Within r2SCAN+rVV10 shifted to the HSE06 gap, C6H12PON3 in R3m is found to have a refractive index at 589 nm (across c) of 1.69 and a refractive index at 589 nm (along c) of 1.76.
MnTiO3 in C2/m was studied in r2SCAN+U shifted to the HSE06 gap, where its refractive index at 589 nm (at 29° from c) equals 2.18, its refractive index at 589 nm (at 12° from b) equals 2.18 and its refractive index at 589 nm (at 19° from a) equals 2.24.
Cs2PuCl4F2 in C2/m was studied in r2SCAN+rVV10 shifted to the HSE06 gap, where its refractive index at 589 nm (at 48° from c) equals 1.65, its refractive index at 589 nm (at 38° from a) equals 1.71 and its refractive index at 589 nm (along b) equals 1.74.
X1-holmium oxyorthosilicate was studied in r2SCAN shifted to the HSE06 gap, where its refractive index at 589 nm (at 30° from a) equals 1.83, its refractive index at 589 nm (along b) equals 1.84 and its refractive index at 589 nm (at 46° from c) equals 1.86.